DFT results

Task: estimate the r²SCAN+rVV10 result for ScFr2Te3 (No. 63).
Answer: permittivity at 633 nm (ε1) 4.2 and permittivity at 633 nm (ε2) 0.85

Q: What does DFT-r2SCAN give for Ru3Sc2Y (No. 123)?
A: The permittivity at 633 nm (ε1) is 3.4 and the permittivity at 633 nm (ε2) is 9.8.

Q: What does DFT-r2SCAN give for Sn3PtCa3Ge2 (No. 189)?
A: The permittivity at 633 nm (ε1) is -0.09 and the permittivity at 633 nm (ε2) is 25.

Q: What does DFT-r2SCAN give for PdFe4W (No. 216)?
A: The permittivity at 633 nm (ε1) is -1.8 and the permittivity at 633 nm (ε2) is 29.